Calculated properties

With DFT-PBEsol, we obtain for ZrPtNiGa (P6̄m2) a cell volume of 125.1 Å³ and a number of formula units Z of 2.

Calculations on Ca₃MgB₁₆ (Pm) with DFT-PBEsol yield a cell volume of 189.6 Å³ and a number of formula units Z of 1.

With PET-OMat-S (machine-learned potential), we obtain for Nb₂Ni₃RhAl₆ (I4mm) a unit cell volume (Z = 2) of 333.6 Å³.

Calculations on CoCu5 (P-3m1) with EAM (force field) yield a volume of the conventional unit cell (6 atoms) of 70.24 Å³ and a volume per atom of 11.71 Å³.

With DFT-r2SCAN, we obtain for Sr₃N₂Te (Pnma) a volume of the unit cell of 600.2 Å³, a number of formula units Z of 4 and a volume per atom of 25.01 Å³.

With DFT-r2SCAN, we obtain for La₂RhPd (P2₁/m) a volume of the unit cell of 197.3 Å³ and a number of atoms in the cell of 8.

With r2SCAN+rVV10, we obtain for LiLa3SnTe3 (P21/m) a unit cell volume of 533.3 Å³ and a number of atoms in the cell of 16.

With DFT-r2SCAN, we obtain for Y₃ScRh₄ (P4/mmm) a volume of the conventional unit cell of 152.6 Å³ and a number of formula units Z of 1.

Calculations on CuAlTe₂ (I4̄2d) with r2SCAN0 yield a unit cell volume of 437.3 Å³, a number of formula units Z of 4 and a volume per atom of 27.33 Å³.

Calculations on Hf₃CoNiSi₃ (Cmc2₁) with r2SCAN+rVV10 yield a unit cell volume of 476.7 Å³ and a number of atoms in the cell of 32.

With DFT-r2SCAN, we obtain for CsNpTaO₆ (Imma) a unit cell volume of 619.6 Å³ and a number of atoms in the cell of 36.

With DFT-r2SCAN, we obtain for Sc6Os7Al16 (Fm-3m) a cell volume V (Z = 4) of 1879 Å³.

With MS1, we obtain for KBa₂SbO (P4/mmm) a cell volume of 156.2 Å³ and a number of formula units Z of 1.

With AM05, we obtain for NbRuO4 (Cmmm) a volume of the conventional unit cell of 134.0 Å³ and a number of atoms in the cell of 12.

With DFT-r2SCAN, we obtain for WFe4Ni (F-43m) a volume of the conventional unit cell (24 atoms) of 286.6 Å³.

Calculations on BaBeAsH (P3m1) with SevenNet-l3i5 (machine-learned potential) yield a unit-cell volume (Z = 1) of 77.55 Å³.

With DFT-PBEsol, we obtain for zinc-blende GaN (F-43m) a unit cell volume of 90.90 Å³ and a number of atoms in the cell of 8.

Calculations on InGa3SbAs3 (Amm2) with PET-OMat-S (machine-learned potential) yield a conventional cell volume of 431.1 Å³, a number of formula units Z of 2 and a volume per atom of 26.94 Å³.

With rigid-ion Morse (force field), we obtain for SrCaSn₂O₆ (Imm2) a conventional cell volume of 258.7 Å³ and a number of formula units Z of 2.

Calculations on Pd₃RhTe₂ (Ibam) with DFT-r2SCAN yield a volume of the conventional unit cell (24 atoms) of 440.4 Å³ and a volume per atom of 18.35 Å³.

With DFT-HSE06, we obtain for Cd₂Hg₂Zn₃Te₇ (R3m) a unit cell volume (hexagonal axes, 42 atoms) of 1369 Å³ and a volume per atom of 32.60 Å³.

Calculations on SbBN₂ (P4̄m2) with PET-MAD-S 1.6 (machine-learned potential) yield a conventional cell volume of 41.30 Å³ and a number of atoms in the cell of 4.

Calculations on In₂CO (P6̄m2) with MACE-MPA-0 (machine-learned potential) yield a unit-cell volume of 62.76 Å³, a number of formula units Z of 1 and a volume per atom of 15.69 Å³.

Calculations on SrAgZn₂Ge (Imm2) with DFT-r2SCAN yield a unit cell volume of 206.9 Å³, a number of formula units Z of 2 and a volume per atom of 20.69 Å³.